First-principles data

r2SCAN+rVV10 shifted to the HSE06 gap predicts that K2VTe3 in P-1, triclinic has a n_∞ of 2.56, a high-frequency dielectric constant ε_∞ of 6.56, a refractive index at a wavelength of 589 nm of 2.91, a long-wavelength Δn of 0.435, a birefringence value (Δn) at λ = 589 nm of 0.890 and a direct absorption edge (α = 1 μm⁻¹) of 1.40 eV.
r2SCAN+rVV10 shifted to the HSE06 gap gives Na3PrTb2Te6 in C2/m, monoclinic a n_∞ of 2.64, a high-frequency dielectric constant ε_∞ of 6.95, a refractive index at a wavelength of 589 nm of 3.00, a long-wavelength Δn of 0.177, a birefringence value (Δn) at λ = 589 nm of 0.329 and a direct absorption edge (α = 1 μm⁻¹) of 2.75 eV.
r2SCAN shifted to the HSE06 gap predicts that CaOs2O6 in P-31m, trigonal has a n_∞ of 2.46, a high-frequency dielectric constant ε_∞ of 6.03, a refractive index at a wavelength of 589 nm of 2.80, a long-wavelength Δn of 0.491, a birefringence value (Δn) at λ = 589 nm of 0.741 and a direct absorption edge (α = 1 μm⁻¹) of 2.70 eV.
r2SCAN shifted to the HSE06 gap gives RbNa(BH4)2 in P3m1 a n_∞ of 1.50, a high-frequency dielectric constant ε_∞ of 2.26, a refractive index at a wavelength of 589 nm of 1.52, a long-wavelength Δn of 0.009, a birefringence value (Δn) at λ = 589 nm of 0.010 and an Abbe value of 49.
r2SCAN+rVV10 shifted to the HSE06 gap gives Cs2ScI5 in I4mm, tetragonal a n_∞ of 1.87, a high-frequency dielectric constant ε_∞ of 3.51, a refractive index at a wavelength of 589 nm of 1.95, a long-wavelength Δn of 0.024, a birefringence value (Δn) at λ = 589 nm of 0.025 and an Abbe value of 16.
r2SCAN+rVV10 shifted to the HSE06 gap gives Cs2UO2Br4 in P21/c a n_∞ of 1.78, a high-frequency dielectric constant ε_∞ of 3.18, a refractive index at a wavelength of 589 nm of 1.83, a long-wavelength Δn of 0.041, a birefringence value (Δn) at λ = 589 nm of 0.062 and an Abbe value of 19.
r2SCAN+rVV10 shifted to the HSE06 gap predicts that C8H8N2OS in P-1 has a n_∞ of 1.92, a high-frequency dielectric constant ε_∞ of 3.68, a refractive index at a wavelength of 589 nm of 2.00, a long-wavelength Δn of 0.643, a birefringence value (Δn) at λ = 589 nm of 0.776 and an Abbe value of 14.
r2SCAN+rVV10 shifted to the HSE06 gap gives Y2AtBr2 in C2/m, monoclinic a n_∞ of 2.78, a high-frequency dielectric constant ε_∞ of 7.73, a refractive index at a wavelength of 589 nm of 3.28, a long-wavelength Δn of 0.229, a birefringence value (Δn) at λ = 589 nm of 2.493 and a direct absorption edge (α = 1 μm⁻¹) of 1.23 eV.